Calculated properties

According to DFT-r2SCAN, NbVN2 (P-6) (+3% biaxial strain in the (0001) plane, other dimensions held) has a theoretical bandgap of 0.00 eV.
According to DFT-PBEsol, the monoclinic PtRu2(110) surface (#12) (10.4 Å thick film) has a mean NN distance of 2.557 Å, a geometric slab thickness excluding atomic radii of 9.342 Å and a minimum interatomic distance of 2.454 Å.
At the r2SCAN+rVV10 level, tetragonal AgCsTe (#129) shows a density of 5.86 g/cm³ and a ΔE vs. competing phases of 36 meV per atom.
According to DFT-PBE, Na2O2 (P63/mmc) has a density of 2.50 g/cm³, a ΔE vs. competing phases of 11 meV per atom and a cohesive energy Ec of 3.15 eV atom⁻¹. In experiments on Na2O2 (hexagonal, P-62m), the density is 2.6 g/cm³.
According to linear response in PBEsol, cubic Be2CuRu (#225) has a λ of 0.20.
At the DFT-r2SCAN level, cubic Pt2MgSc (#225) shows an E_form of -1.13 eV atom⁻¹.
At the r2SCAN+rVV10 level, orthorhombic CuLaBaS3 (#63) shows a rigidity modulus of 21 GPa and an elastic modulus of 56 GPa.
According to DFT-r2SCAN, hexagonal Os (#194) has a ρλ product along [001] of 4.353 10⁻¹⁶ Ω m².
According to DFT-r2SCAN, monoclinic MnSr2LiN4 (#4) has a density of 4.30 g/cm³, a ΔE vs. competing phases of 61 meV per atom and a cohesive energy Ec of 4.19 eV atom⁻¹.
At the PBE+D3(BJ) level, a nanosheet of hexagonal ordered InSe0.5S0.5 (#186) (number of layers: 2) shows a cleavage energy Ecl of 0.30 J/m2.
At the PBE, averaged at 300 K level, orthorhombic Au2BaGeSe4 (#23) shows a ⟨mh*⟩ of 0.57 m_e.
According to DFT-r2SCAN, orthorhombic PtSi (Pnma) has an inverse absorption coefficient α⁻¹ at 30.4 nm from time-dependent density functional theory of 16.0 nm, an inverse absorption coefficient α⁻¹ at 58.4 nm from time-dependent density functional theory of 8.7 nm, a reflectivity at 30.4 nm (TDDFT) of 1.19 % and a reflectivity at 58.4 nm (TDDFT) of 17.1 %.